Computed values

formula, space group, functional, result
Nb5W, C2/m, PET-MAD-S 1.6 (machine-learned potential), unit cell volume (12 atoms) 213.9 Å³
MoW3Ge4Si4, I4mm, PBEsol, unit cell volume 338.6 Å³; number of atoms in the cell 24
α-silicon nitride, P31c, PET-OMat-S (machine-learned potential), unit cell volume (Z = 4) 298.7 Å³; volume per atom 10.67 Å³
ScTaON2, C2/m, r2SCAN, unit cell volume (Z = 4) 250.0 Å³
ZnHfN2, P3m1, B1WC, unit cell volume 47.07 Å³; number of atoms in the cell 4
Ta2FeNi, Amm2, r2SCAN, unit cell volume 113.6 Å³; number of atoms in the cell 8
Li3TlO2, P21/m, r2SCANh, unit cell volume (Z = 2) 144.2 Å³
ZrTiPd6, P4/mmm, r2SCAN, unit cell volume 123.0 Å³; number of formula units Z 1